[DFT-r2SCAN] triclinic ZnIn14TcO24 (P-1) (remark: the magnetic order is undecided): largest atomic moment = 1.78 μB, magnetisation = 0.07 T, lead of parallel spins over the best other order = 0.0 meV per magnetic atom
[r2SCAN+rVV10] tetragonal PaP2S6 (P4_2/m): magnetisation = 0.050 T
[DFT-r2SCAN] rhombohedral Pd4Al3 (R-3): interband ε2 (3 eV) = 4.9, interband ε2 (5 eV) = 6.2
[PET-OMat-S (machine-learned potential)] rhombohedral SrC6 (R-3m): lowest optical phonon at the zone centre (negative if imaginary) = 142.5 cm⁻¹
[r2SCAN+U] Tl3Mn2VF9 (P-3m1): magnetic moment = 0.20 μB/atom
[DFT-r2SCAN] monoclinic Zr4Ni2Al5 (P2/m): reflectance (450 nm) = 54 %, reflectance (550 nm) = 54 %, reflectance (633 nm) = 55 %, reflectance (650 nm) = 55 %
[DFT-r2SCAN] Ni3Cu (P-6m2): states at the Fermi level = 0.85 per eV per atom
[r2SCAN+rVV10] tetragonal BaMgBiF (P4/nmm): gap slope with pressure = 1.3 meV/GPa, calculated gap slope with log volume = -0.05 eV, calculated least direct gap slope with log volume = -0.05 eV, hydrostatic bulk modulus = 40.7 GPa
[DFT-r2SCAN] monoclinic SnP4O12 (C2/c): mean Bader charge (Sn) = 2.78 e, mean Bader charge (P) = 3.87 e, mean Bader charge (O) = -1.52 e
[r2SCAN + SOC] CuNbN2 (R-3m), holes (remark: The undoped crystal's own electrons and holes change the coefficient by 10 μV/K or more up to 10¹⁸ per cm³ at 600 K and up to 10¹⁹ at 900 K, and the second set's often at heavier doping and lower temperature too. Those values hang on the gap, and on giving electrons and holes the same relaxation time. r2SCAN usually makes a gap too narrow. HSE06 gives these bands a gap of 1.12 eV): highest power factor over relaxation time (300 K) = 28 ×10¹⁰ W/(m K² s), highest power factor over relaxation time (600 K) = 65 ×10¹⁰ W/(m K² s), highest power factor over relaxation time (900 K) = 97 ×10¹⁰ W/(m K² s)
[r2SCAN+rVV10] monoclinic Li3USn2Te6 (C2/m): mean Bader charge (Li) = 0.90 e, mean Bader charge (U) = 1.75 e, mean Bader charge (Sn) = 0.77 e, mean Bader charge (Te) = -1.00 e
[DFT-r2SCAN] monoclinic CsSi(P2O7)F (P2_1), (10-1) facet, terminated by F over Si, O and CsO2: filled surface states above valence top = 0.99 eV, tensile surface stress averaged over directions = -0.2 N/m
[r2SCAN+rVV10 with HSE06 band edges] rhombohedral K4BeP2 (R-3m), vacancy on the beryllium sublattice (V_Be), in the growth regime where the defect forms most readily: formation energy with Fermi level at valence band top (charge +2) = -0.30 eV, formation energy with Fermi level at valence band top (charge +1) = -0.20 eV, formation energy with Fermi level at valence band top (charge 0) = 0.80 eV, formation energy with Fermi level at valence band top (charge -1) = 2.75 eV, formation energy with Fermi level at valence band top (charge -2) = 5.00 eV
[SevenNet-0 (machine-learned potential)] hexagonal CeNiAs (P6_3/mmc): bulk modulus = 104 GPa
[DFT-r2SCAN] trigonal CaInAlF6 (P312): electron mass (in the ab plane) = 0.91 m_e, electron mass (along c) = 1.2 m_e
[HSE06+D3] cubic SiH4 (I-43m): calculated band gap = 8.26 eV
[r2SCAN shifted to the HSE06 gap + SOC] LuSb2O4I (P4/mmm): refractive index at long wavelengths = 2.61, electronic permittivity = 6.82, refractive index at 589 nm = 2.93, birefringence at long wavelengths = 0.101, birefringence at 589 nm = 0.058, onset of direct absorption at 1 per μm = 1.85 eV
[r2SCAN+rVV10] SiO2(110) [I-42d] deposited on CuInS2(101): shortest distance across = 2.01 Å
[N12] 2H-AuAlO2: calculated band gap = 0.90 eV
[PET-OMat-S (machine-learned potential)] Pt2NiSi2 (P3m1): formation energy = -0.32 eV/atom
[DFT-r2SCAN] Na2PtS2 (Immm): lowest optical phonon at the zone centre (negative if imaginary) = 90.99 cm⁻¹, mean electronic relative permittivity = 5.792, long-wavelength refractive index (mean over directions) = 2.407
[HSE06 + SOC] orthorhombic Pb(OH)Br (Pnma), holes: highest power factor over relaxation time (300 K) = 14 ×10¹⁰ W/(m K² s), highest power factor over relaxation time (600 K) = 25 ×10¹⁰ W/(m K² s), highest power factor over relaxation time (900 K) = 31 ×10¹⁰ W/(m K² s)
[r2SCAN+rVV10 shifted to the HSE06 gap] monoclinic NaTlZnCl4 (P2_1/m): refractive index at long wavelengths = 1.82, electronic permittivity = 3.30, refractive index at 589 nm = 1.86, birefringence at long wavelengths = 0.062, birefringence at 589 nm = 0.069, Abbe number = 31
[r2SCAN on a learned potential's paths] monoclinic Be2Ge2AsP3 (C2), V_Be migration, ion charge: 2, path: the easiest: migration barrier = 2.13 eV
[DFT-r2SCAN] orthorhombic BaIrSb2 (Cmcm): formation energy = -0.79 eV/atom
[r2SCAN+D3] ZnCr2O4 (Fd-3m): elastic constant C33 = 282 GPa, elastic constant C44 = 89.5 GPa, elastic constant C66 = 89.5 GPa
[r2SCAN+rVV10] VIr3(111) deposited on SrPd2(111): work of separation = 2.96 J/m², shortest distance across = 2.73 Å, contact potential = 2.48 eV
[r2SCAN+U] triclinic Mn5Sb(PO4)6 (P1): energy above hull = 39 meV/atom, density = 3.58 g/cm³, formation energy with spin-orbit coupling = -2.279 eV/atom
[r2SCAN+U] monoclinic Mn5SnO8 (C2): field gradient Vzz (Sn) = -1.22 ×10²¹ V/m², field gradient's asymmetry (Sn) = 0.44
[DFT-r2SCAN] tetragonal Mn4Ni15Pd (P4/mmm): nearest neighbours (Mn–Ni) = 2.50 Å, nearest neighbours (Ni–Ni) = 2.50 Å, nearest neighbours (Ni–Pd) = 2.52 Å
[DFT-r2SCAN] La9Cu4Pd5O18 (P4/mmm): least plasma energy over polarisations = 2.53 eV, ratio of the second-greatest to the greatest of the three principal plasma energies = 1, share of sunlight that a flat surface absorbs = 59 %, transmittance of daylight through a film 10 nm thick = 69 %, plasmonic quality −ε1/ε2 at 633 nm = 0.00, reflectance at 633 nm = 15 %
[DFT-r2SCAN] tetragonal La8Ir5Pd (I-4): states at the Fermi level per eV per atom of its element (La 5d) = 0.53, states at the Fermi level per eV per atom of its element (La 4f) = 0.057, states at the Fermi level per eV per atom of its element (Ir 5d) = 0.17, states at the Fermi level per eV per atom of its element (Pd 4d) = 0.064